First-principles data

1. Li in Al at 650 K: r2SCAN free energy of segregation to grain boundaries -0.202 eV, segregation energy at the deepest site -0.215 eV, volume added per dissolved atom 0.277 Å³
2. solid solution of zirconium in rhodium at a temperature of 550 K: r2SCAN free energy of segregation to grain boundaries -0.570 eV, segregation energy at the deepest site -0.679 eV, volume added per dissolved atom 6.257 Å³